Computed values

crystal & symmetry & method & remark & longitudinal sound velocity [km s⁻¹] & speed of sound (transverse waves) [km s⁻¹] & Debye velocity [km s⁻¹] & T$_{Debye}$ [K] & minimum lattice thermal conductivity κ$_{min}$ [W m⁻¹ K⁻¹] \\
\hline
La$_2$Ni$_4$SnGe$_3$ & P$\bar{4}$m2, tetragonal & r²SCAN & metallic, and in good metals electrons carry most of the heat & 4.75 & 2.43 & 2.72 & 310 & 0.78 \\